V4OF11 (space group P1) / r2SCAN + SOC / spin magnetization μ₀M: 0.41 T
C<sub>18</sub>H<sub>12</sub>F<sub>2</sub>O<sub>6</sub> (space group P2<sub>1</sub>/c) / r2SCAN + SOC / magnitude of the valence-band spin splitting: 0.00 meV / spin-splitting parameter α of the valence band: 0.00 eV Å / CB spin splitting: 0.00 meV / conduction band spin splitting parameter α<sub>c</sub>: 0.00 eV Å
Ir-In-Sn compound Ir<sub>3</sub>In<sub>2</sub>Sn<sub>2</sub> (space group C2/m) / r²SCAN / In-site V<sub>zz</sub>: -19.6 ×10²¹ V/m² / indium electric field gradient (EFG) asymmetry parameter: 0.26 / absolute value of eQV_zz/h at the indium nucleus: 366 MHz / In NQR frequency ν<sub>NQR</sub> (highest line): 60.8 MHz / Sn-site V<sub>zz</sub>: 10.1 ×10²¹ V/m² / tin electric field gradient (EFG) asymmetry parameter: 0.89
yttrium zirconium antimonide (Y<sub>4</sub>ZrSb<sub>5</sub>) (space group I4/mmm) / r2SCAN+rVV10 / ρ × λ (worst axis): 56.7 ×10⁻¹⁶ Ω m²
CdAlSbS (space group R3m), (11-20) facet, 10.6 Å film / r²SCAN / conduction band minimum below the vacuum level: 3.8 eV
molybdenite (moly disulfide) (space group P6<sub>3</sub>/mmc) / HSE / computed band gap E<sub>g</sub>: 1.4 eV
lanthanum calcium oxoborate (Ca<sub>4</sub>LaO(BO<sub>3</sub>)<sub>3</sub>) (space group Cm), Ca-on-La antisite defect / r2SCAN with HSE06 band edges (remark: further charges may be stable) / zero-phonon line (ZPL) for electron capture at q = 0: 4.71 eV / reorganisation energy λ for electron capture by a centre of charge 0: 1.29 eV / avg. phonon energy (e⁻ capture at q = 0): 78 meV / lower limit of the Huang-Rhys parameter for electron capture at q = 0: 16.7 / classical activation energy for non-radiative electron capture by a centre of charge 0: 2.25 eV / peak photon energy emitted if electron capture by the 0 charge state is radiative: 3.41 eV
ruthenium phosphide (RuP<sub>3</sub>) (space group P-1), P-site Se, site 2i at 0.18 0.05 0.94 / HSE (remark: further charges may be stable) / (+1/0) charge transition level above the VBM: 1.91 eV / (+1/0) charge transition level below the CBM: 0.02 eV